Simulation summary

At the HSE06 hybrid DFT level, Mg₅VCl₁₂ (C2/m, monoclinic) shows a calculated E_gap of 4.74 eV.
As measured, BiSBr (SbSI type, Pnma) has a band gap of 1.88 eV. According to HSE06+D3, BiSBr (P21/m) has a calculated E_gap of 2.26 eV.
According to HSE06 hybrid DFT, CsKAuH₃ (P6₃/mmc, hexagonal) has a calculated E_gap of 3.20 eV.
At the HSE06 hybrid DFT level, NiCN2 (P63/mmc) shows a calculated E_gap of 3.32 eV.